Formula  Symmetry  Method  Remark  Result
PdAu4Cu3Sn4  C2/m  r2SCAN  -  unit-cell volume (Z = 2) 439.5 Å³
CdBr3  C2  HSE12  -  unit cell volume (16 atoms) 666.5 Å³
Ga6P3As2Sb  Pmm2  PBEsol  -  unit cell volume 266.6 Å³; number of formula units Z 1; volume per atom 22.22 Å³
orthorhombic NiGe  Pnma  optPBE-vdW  -  volume of the unit cell (Z = 4) 111.5 Å³; volume per atom 13.94 Å³
HfTaZr  P3m1  PET-OMat-S (machine-learned potential)  -  unit-cell volume 63.01 Å³; number of formula units Z 1
Ta2VN3  P-6  PET-OMat-S (machine-learned potential)  -  conventional cell volume (Z = 1) 65.03 Å³
Cs2KInBr2Cl2  P2/m  PET-OMAD-S (machine-learned potential)  -  cell volume 302.8 Å³; number of atoms in the cell 8; volume per atom 37.85 Å³
D03 Fe3Ge  -  HSE06  doubtful: the run may have ended in a false, metastable or unconverged electronic or spin state  unit cell volume (16 atoms) 202.4 Å³
SrCa2Al  P4mm  r2SCAN  -  unit cell volume (4 atoms) 147.6 Å³; volume per atom 36.90 Å³
ZrIn6  Fm-3m  WC  -  unit cell volume (Z = 4) 685.0 Å³
α-NbO2  I41/a  r2SCAN+D3  -  conventional cell volume (Z = 32) 1121 Å³
δ′-Ti2N  I41/amd  PET-MAD-S 1.6 (machine-learned potential)  -  cell volume V (Z = 4) 150.8 Å³